Calculated properties

We ran DFT-HSE06 on InFe2Nb [Fm-3m, cubic] (under biaxial strain of +2% in the (110) plane, other dimensions fixed) and found that its mean distance to the nearest neighbour is 2.643 Å, its shortest distance from Nb to its first shell of neighbours is 2.641 Å and its longest distance from Nb to its first shell of neighbours is 2.684 Å.
We ran DFT-r2SCAN on rutile TiO2 [P42/mnm] (+1.8% shear strain between [110] and [001]) and found that its mean distance to the nearest neighbour is 1.943 Å, its shortest distance from O to its first shell of neighbours is 1.939 Å and its longest distance from O to its first shell of neighbours is 1.980 Å.
When the Ga4Co2RuY(10-10) surface [R-3m, rhombohedral] (3.5 Å slab) is calculated with DFT-PBEsol, the mean distance to the nearest neighbour is 2.445 Å, the distance between the film's outermost nuclei is 4.388 Å and the shortest distance between two atoms is 2.258 Å.
When GeSb4Se7 [P-3m1, trigonal] (+3% shear, axes [1-100] and [0001]) is calculated with r²SCAN+rVV10, the mean distance to the nearest neighbour is 2.797 Å, the shortest distance from Sb to its first shell of neighbours is 2.774 Å and the longest distance from Sb to its first shell of neighbours is 3.000 Å.
We ran DFT-r2SCAN on the AlAu(010) surface [Pnma, orthorhombic] (5.3 Å slab) and found that its mean distance to the nearest neighbour is 2.524 Å, its distance between the film's outermost nuclei is 3.311 Å and its shortest distance between two atoms is 2.509 Å.
We ran DFT-HSE06 on MnBa2TeO6 [Fm-3m, cubic] (under biaxial strain of +1.5% in the (001) plane, other dimensions fixed) (remark: not the ground state) and found that its mean distance to the nearest neighbour is 2.160 Å, its shortest distance from Mn to its first shell of neighbours is 2.174 Å and its longest distance from Mn to its first shell of neighbours is 2.232 Å.
When the AgAu3(100) surface [I4/mmm, tetragonal] (4.1 Å slab) is calculated with DFT-r2SCAN, the mean distance to the nearest neighbour is 2.837 Å, the distance between the film's outermost nuclei is 2.290 Å and the shortest distance between two atoms is 2.826 Å.
When MgCrO4 [P21/c] (on the lattice of MgMoO4) is calculated with DFT-HSE06, the mean distance to the nearest neighbour is 1.701 Å and the mean distance from the Cr site to its 4 nearest neighbours is 1.635 Å.
We ran DFT-r2SCAN on In7PAs4Sb2 [R3m, rhombohedral] (under biaxial strain of +4.5% in the (10-10) plane, other dimensions fixed) and found that its mean distance to the nearest neighbour is 2.728 Å, its shortest distance from In to its first shell of neighbours is 2.648 Å and its longest distance from In to its first shell of neighbours is 2.965 Å.
When the Ti6CSb2(111) surface [Fm-3m, cubic] (9.6 Å slab) is calculated with DFT-r2SCAN, the mean distance to the nearest neighbour is 2.276 Å, the distance between the film's outermost nuclei is 7.641 Å and the shortest distance between two atoms is 2.047 Å.
When ZrOsCoGa [F-43m] (on the lattice of ZrFeCoGa) is calculated with DFT-r2SCAN, the mean distance to the nearest neighbour is 2.595 Å and the mean distance from the Os site to its 8 nearest neighbours is 2.595 Å.
When a film with its surfaces parallel to the (110) planes of Al5CuRu4 (approx. thickness: 9 Å, orientation: {310} (parent cubic basis), substitution: Pt for outermost Ru) is calculated with DFT-PBEsol, the mean distance to the nearest neighbour is 2.504 Å, the height between the outermost atoms is 8.180 Å and the distance from a replaced site to the nearest atom of the rest of the film is 2.510 Å.
We ran DFT-HSE06 on α-PbO2-type GeO2 [Pbcn, orthorhombic] (under biaxial strain of -3% in the (010) plane, other dimensions fixed) and found that its mean distance to the nearest neighbour is 1.824 Å, its shortest distance from Ge to its first shell of neighbours is 1.824 Å and its longest distance from Ge to its first shell of neighbours is 1.913 Å.
When Ni5SiAs [P4/mmm, tetragonal] (+1% uniaxial deformation along [001], cell otherwise fixed) is calculated with DFT-r2SCAN, the mean distance to the nearest neighbour is 2.380 Å, the shortest distance from Ni to its first shell of neighbours is 2.356 Å and the longest distance from Ni to its first shell of neighbours is 2.533 Å.
When MgPb4S3Se2 [I4mm, tetragonal] (+1.5% shear, axes [100] and [001]) is calculated with DFT-HSE06 (remark: doubtful: the cells may differ in a second way, such as a distortion that only some of them made, so their differences needn't come from the stated change), the mean distance to the nearest neighbour is 2.743 Å, the shortest distance from Pb to its first shell of neighbours is 2.797 Å and the longest distance from Pb to its first shell of neighbours is 3.393 Å.
When Al4NbLa [F-43m, cubic] (in the unit cell of ScNbAl4) is calculated with DFT-r2SCAN, the mean distance to the nearest neighbour is 2.748 Å and the mean distance from the La site to its 16 nearest neighbours is 3.092 Å.